Q: What does r²SCAN give for Rh4ScCa2As3 (P-4m2)?
A: The n(As 4p) per atom summed over filled states is 3.8 and the arsenic 4p band centre (filled states only, Fermi level at zero) is -4.27 eV.

Task: estimate the r²SCAN result for the (21-1) facet of ordered In1.75Ga0.25O3 (C2/c) (3 O termination above 2 O, from the bulk band edges).
Answer: conduction band minimum below the vacuum level 5.14 eV

Task: estimate the HSE06 with spin–orbit coupling result for p-type carriers in SnCdAg2Se2S2 (Fmm2).
Answer: Seebeck coefficient S at T = 600 K and doping concentration 1e+18 cm⁻³ 615 μV/K, Seebeck coefficient S at T = 600 K and doping concentration 1e+19 cm⁻³ 419 μV/K, Seebeck coefficient S at T = 600 K and doping concentration 1e+20 cm⁻³ 237 μV/K and Seebeck coefficient S at T = 600 K and doping concentration 1e+21 cm⁻³ 114 μV/K

Task: estimate the HSE result for the point defect La_Ba in orthorhombic Zn2BaAs2 (remark: further charges may be stable).
Answer: (0/+1) level relative to the valence band maximum 0.78 eV and donor ionization energy (0/+1) 0.00 eV

Task: estimate the rVV10 result for ZrTe2 (P63mc).
Answer: bulk elastic modulus 28 GPa

Q: What does PET-OMat-S (machine-learned potential) give for Ru5Cr (P-62m)?
A: The bulk elastic modulus is 273 GPa.

Task: estimate the r²SCANh result for WV2HfO10 (P4) (remark: doubtful: the cell's symmetry or starting geometry may have kept it from a lower structure).
Answer: absorption edge at α = 10 μm⁻¹ 4.081 eV

Task: estimate the r²SCAN result for amorphous Ge35Se65 (remark: a learned potential made the glass).
Answer: dielectric constant κ (static) 8.970

Q: What does r²SCAN+U give for CoLiBO3 (P-1)?
A: The n(Co 3d) per atom summed over filled states is 7.2, the cobalt 3d band centre (filled states only, valence band top at zero) is -2.34 eV, the n(B 2p) per atom summed over filled states is 1.0, the boron 2p band centre (filled states only, valence band top at zero) is -5.06 eV, the n(O 2p) per atom summed over filled states is 5.1 and the oxygen 2p band centre (filled states only, valence band top at zero) is -3.40 eV.

Task: estimate the r²SCAN+rVV10 result for RbK3Na2I6 (C2/m).
Answer: shortest Na–I distance 3.24 angstrom, shortest K–I distance 3.38 angstrom and shortest Rb–I distance 3.51 angstrom

Q: What does r²SCAN give for CoIrV2 (R-3m) (remark: not the ground state; doubtful)?
A: The volume is 13.2 Å3/atom.

Task: estimate the r²SCAN+rVV10 result for HfAg2TlCl8 (P-1).
Answer: magnetic moment per atom 0.00 μ_B/atom

Task: estimate the revTPSS result for Hf4BO3 (Pm-3m) (fixed Hf4BN3 cell).
Answer: density of electronic states g(E) within roughly 0.2 eV on either side of the Fermi level 0.429 states/eV per atom

Task: estimate the r²SCAN result for La4PdGe2 (I-42d).
Answer: Vzz at the La nucleus -7.46 ×10²¹ V/m², EFG asymmetry parameter η at the La site 0.36, La NQCC (absolute value) 37.2 MHz, La NQR frequency ν_NQR (highest line) 7.86 MHz, Vzz at the Pd nucleus -19.7 ×10²¹ V/m² and EFG asymmetry parameter η at the Pd site 0.00

Q: What does LDA (VWN) give for VTiGe2Si2 (F222) (fixed TiNbGe2Si2 cell)?
A: The density of electronic states g(E) within roughly 0.2 eV on either side of the Fermi level is 0.423 states/eV per atom.

Task: estimate the GGA-PBEsol result for Ca2ScNbO6 (Fm-3m) (remark: doubtful).
Answer: hole effective mass mh* harmonically averaged over directions 1.257 mₑ